We ran DFT (r2SCAN) on YNiCuSn in F-43m, cubic and found that its absorption of a small sphere in water (400 to 700 nm) is 17 μm²/μm³ and its absorption of a small sphere in water (700 to 1350 nm) is 4.2 μm²/μm³.
We ran DFT (r2SCAN) on Y4Mg3Al in R-3m, rhombohedral and found that its absorption of a small sphere in water (400 to 700 nm) is 17 μm²/μm³ and its absorption of a small sphere in water (700 to 1350 nm) is 5.9 μm²/μm³.
We ran DFT (r2SCAN) on Sc4ZrNi5 in P4/mmm, tetragonal and found that its absorption of a small sphere in water (400 to 700 nm) is 18 μm²/μm³ and its absorption of a small sphere in water (700 to 1350 nm) is 9.6 μm²/μm³.
We ran DFT (r2SCAN) on Ni7AlAs2Te2 in I4/mmm, tetragonal and found that its absorption of a small sphere in water (400 to 700 nm) is 20 μm²/μm³ and its absorption of a small sphere in water (700 to 1350 nm) is 3.0 μm²/μm³.
We ran DFT (r2SCAN) on Rh4PtZn2Sn in P4/mmm, tetragonal and found that its absorption of a small sphere in water (400 to 700 nm) is 14 μm²/μm³ and its absorption of a small sphere in water (700 to 1350 nm) is 3.6 μm²/μm³.
When Ni4PdPt3 in P4/mmm is calculated with DFT (r2SCAN), the absorption of a small sphere in water (400 to 700 nm) is 17 μm²/μm³ and the absorption of a small sphere in water (700 to 1350 nm) is 3.1 μm²/μm³.
When CuAlAsO in P4/nmm is calculated with DFT (r2SCAN), the absorption of a small sphere in water (400 to 700 nm) is 17 μm²/μm³ and the absorption of a small sphere in water (700 to 1350 nm) is 6.0 μm²/μm³.
We ran DFT (r2SCAN) on Sc6P3SeS2 in C2/m, monoclinic and found that its absorption of a small sphere in water (400 to 700 nm) is 12 μm²/μm³ and its absorption of a small sphere in water (700 to 1350 nm) is 19 μm²/μm³.
We ran DFT (r2SCAN) on Sc5ZrPt6 in Immm and found that its absorption of a small sphere in water (400 to 700 nm) is 30 μm²/μm³ and its absorption of a small sphere in water (700 to 1350 nm) is 5.7 μm²/μm³.
When Co2Ni5Cu in Immm, orthorhombic is calculated with DFT (r2SCAN), the absorption of a small sphere in water (400 to 700 nm) is 13 μm²/μm³ and the absorption of a small sphere in water (700 to 1350 nm) is 3.3 μm²/μm³.
When NiHfTe in Cmcm, orthorhombic is calculated with r2SCAN+rVV10, the absorption of a small sphere in water (400 to 700 nm) is 14 μm²/μm³ and the absorption of a small sphere in water (700 to 1350 nm) is 3.5 μm²/μm³.
We ran r2SCAN+rVV10 on Ba2AlSb2 in Ibam, orthorhombic and found that its absorption of a small sphere in water (400 to 700 nm) is 9.0 μm²/μm³ and its absorption of a small sphere in water (700 to 1350 nm) is 7.0 μm²/μm³.
We ran DFT (r2SCAN) on Ti2NbV2B6 in Cmmm and found that its absorption of a small sphere in water (400 to 700 nm) is 12 μm²/μm³ and its absorption of a small sphere in water (700 to 1350 nm) is 4.8 μm²/μm³.
When Ta10Ga6C in P-31m, trigonal is calculated with DFT (r2SCAN), the absorption of a small sphere in water (400 to 700 nm) is 12 μm²/μm³ and the absorption of a small sphere in water (700 to 1350 nm) is 4.9 μm²/μm³.
When O3-type NaTiS2 is calculated with DFT (r2SCAN), the absorption of a small sphere in water (400 to 700 nm) is 3.9 μm²/μm³ and the absorption of a small sphere in water (700 to 1350 nm) is 12 μm²/μm³.
We ran DFT (r2SCAN) on Cu4Au3Ga2 in C2/m, monoclinic and found that its absorption of a small sphere in water (400 to 700 nm) is 22 μm²/μm³ and its absorption of a small sphere in water (700 to 1350 nm) is 2.6 μm²/μm³.
We ran r2SCAN+U on Sr3CoMn2O9 in C2/m, monoclinic and found that its absorption of a small sphere in water (400 to 700 nm) is 18 μm²/μm³ and its absorption of a small sphere in water (700 to 1350 nm) is 1.7 μm²/μm³.
We ran DFT (r2SCAN) on ZrTa5 in Cmmm, orthorhombic and found that its absorption of a small sphere in water (400 to 700 nm) is 21 μm²/μm³ and its absorption of a small sphere in water (700 to 1350 nm) is 3.0 μm²/μm³.
We ran DFT (r2SCAN) on Ru2AlGe in Pmma, orthorhombic and found that its absorption of a small sphere in water (400 to 700 nm) is 11 μm²/μm³ and its absorption of a small sphere in water (700 to 1350 nm) is 14 μm²/μm³.
We ran r2SCAN+rVV10 on CaZn2BiSb in P3m1, trigonal and found that its absorption of a small sphere in water (400 to 700 nm) is 5.2 μm²/μm³ and its absorption of a small sphere in water (700 to 1350 nm) is 0.91 μm²/μm³.
When AgTeSe in R3m is calculated with r2SCAN+rVV10, the absorption of a small sphere in water (400 to 700 nm) is 24 μm²/μm³ and the absorption of a small sphere in water (700 to 1350 nm) is 17 μm²/μm³.
When Mn6Ga2CN in Fm-3m, cubic is calculated with DFT (r2SCAN), the absorption of a small sphere in water (400 to 700 nm) is 13 μm²/μm³ and the absorption of a small sphere in water (700 to 1350 nm) is 4.7 μm²/μm³.
When V5Rh4Ir in P4/mmm, tetragonal is calculated with DFT (r2SCAN), the absorption of a small sphere in water (400 to 700 nm) is 7.7 μm²/μm³ and the absorption of a small sphere in water (700 to 1350 nm) is 3.7 μm²/μm³.
We ran DFT (r2SCAN) on GaAl4 in R-3m and found that its absorption of a small sphere in water (400 to 700 nm) is 2.4 μm²/μm³ and its absorption of a small sphere in water (700 to 1350 nm) is 0.84 μm²/μm³.